Computed values

DyCu2InO4 (dysprosium copper indium oxide) (P-3m1) / r2SCAN meta-GGA / nearest neighbours (Cu–O) 1.81 Å / nearest neighbours (In–O) 2.22 Å / nearest neighbours (Dy–O) 2.25 Å
SrVO2(SeO3)F (Pbca), oxygen vacancy, growth environment most conducive to this defect, lattice site 8c (0.13, 0.61, 0.39) / r2SCAN with HSE06 band edges (remark: further charges may be stable) / formation energy with Fermi level in mid gap 1.17 eV
La3P2S (P-3m1) / r2SCAN+rVV10 / colour CIELAB (L*) 60 / colour CIELAB (a*) -4 / colour CIELAB (b*) 0.00 / colour CIELAB (C*) 4
Y3Au3Bi4 intermetallic (I-43d), at 600 kelvin / r2SCAN+rVV10 / cubic forces at classical thermal displacements percent of harmonic 28 / four phonon percent of heat carrying phonons scattering 10 / tunnelling percent of conductivity 20
Sc3Pt2In3 intermetallic (P-62m), (10-10) slab / r2SCAN meta-GGA / work function 4.01 eV
Rb2TeCl2F4 (I4/mmm) / r2SCAN+rVV10 / energy above hull 88 meV/atom / cohesive energy 3.40 eV/atom / density 3.15 g/cm³ / formation energy with spin-orbit coupling -2.248 eV/atom
Sr6Mn3FeO14 (strontium manganese iron oxide) (Amm2) / HSE06 hybrid DFT / calculated gap of one spin 1.93 eV
C15H13F (Cc) / r2SCAN+rVV10 / field gradient Vzz (F) 26.7 ×10²¹ V/m² / field gradient's asymmetry (F) 0.22
lithium calcium germanate (I-42m) / r2SCAN meta-GGA / highest phonon frequency 819 cm-1 / highest longitudinal phonon frequency at gamma 819 cm-1 / mean phonon frequency 394 cm-1 / Debye temperature of the mean phonon frequency 756 K / widest phonon gap 124 cm-1 / zero point energy 73.3 meV/atom
C6H2B2Cl2S4 (P-1), at 2 GPa / G0W0+BSE / binding energy of the lowest direct exciton 1.019 eV / energy of the lowest bright exciton 3.715 eV / refractive index at 589 nm with excitons 2.063
strontium zinc tantalate (P-3m1) / HSE06 hybrid DFT / electronic permittivity 3.99 / refractive index 2.00 / birefringence 0.015 / reflectance below the gap 0.111 / electronic polarisability 23.1 Å³ per formula unit
EuBrCl2 (Pm) / r2SCAN+rVV10 / states at the Fermi level 0.58 per eV per atom
Mg2TaPd3Sb3 (Cc) / r2SCAN meta-GGA / hole mass (along b) 0.54 m_e / hole mass (at 3° from c) 0.61 m_e / hole mass (at 3° from the normal to the bc plane) 0.71 m_e
In5Se8 (indium selenide) (F-43m), (110) slab / r2SCAN+rVV10 / surface energy 0.32 J/m²
Z-phase CrNbN / r2SCAN meta-GGA / states at the Fermi level per eV per atom of its element (Cr 3d) 0.54 / states at the Fermi level per eV per atom of its element (Nb 4d) 0.58 / states at the Fermi level per eV per atom of its element (N 2p) 0.069
β-Ga1.75In0.25O3/β-In0.5Al1.5O3, pseudomorphic on β-Ga2O3(010) / a dielectric-dependent hybrid+SOC (remark: this method failed a lab check: barrier for holes) / hole barrier from the first layer into the second 0.160 eV